BiAg5Y6 (Immm) was studied in r2SCAN, where its nearest-neighbour Y–Ag distance equals 3.02 Å and its nearest-neighbour Y–Bi distance equals 3.21 Å.
Within r2SCAN, BaNb4O6 (P4/mmm) is found to have a nearest-neighbour Nb–O distance of 2.08 Å and a nearest-neighbour Ba–O distance of 2.89 Å.
InMg2Sc3 (P-3m1) was studied in r2SCAN, where its nearest-neighbour Sc–Mg distance equals 3.03 Å and its nearest-neighbour Sc–In distance equals 3.09 Å.
NiNbO4 (C2/m) was studied in r2SCAN+U, where its nearest-neighbour Nb–O distance equals 1.80 Å and its nearest-neighbour Ni–O distance equals 1.85 Å.
Within r2SCAN, KClF6 (R-3) is found to have a nearest-neighbour Cl–F distance of 1.80 Å and a nearest-neighbour K–F distance of 2.88 Å.
BaZnBe2B2O6F2 (P-3) was studied in r2SCAN, where its nearest-neighbour B–O distance equals 1.38 Å, its nearest-neighbour Be–F distance equals 1.62 Å, its nearest-neighbour Be–O distance equals 1.62 Å, its nearest-neighbour Zn–O distance equals 2.13 Å and its nearest-neighbour Ba–F distance equals 2.70 Å.
Fe7As6O24 (P-1) was studied in r2SCAN+U, where its nearest-neighbour As–O distance equals 1.64 Å and its nearest-neighbour Fe–O distance equals 1.87 Å.
Within r2SCAN+rVV10, Rb2NaAmBr6 (Fm-3m) is found to have a nearest-neighbour Na–Br distance of 2.80 Å, a nearest-neighbour Am–Br distance of 2.83 Å and a nearest-neighbour Rb–Br distance of 3.98 Å.